Formula & Space group & Functional & R2SCAN gap with the coupling [eV] \\
\hline
GaSn4Sb5 & R3m & r²SCAN + spin-orbit coupling & 0.12 \\
CdRh2O4 & Fd-3m & r²SCAN + spin-orbit coupling & 1.26 \\
C$_6$H$_4$N$_8$O$_3$ & C2/c, monoclinic & r²SCAN + spin-orbit coupling & 2.60 \\
CsCuTe$_2$Zn & Cmme, orthorhombic & r²SCAN + spin-orbit coupling & 1.64 \\
AsLiO$_6$Te & P$\bar{3}$1c, trigonal & r²SCAN + spin-orbit coupling & 3.49 \\
TlRhF6 & C2/m & r²SCAN + spin-orbit coupling & 1.17 \\
Na2Ni(NH3)2(NH2)4 & I4/m & r²SCAN + spin-orbit coupling & 1.96 \\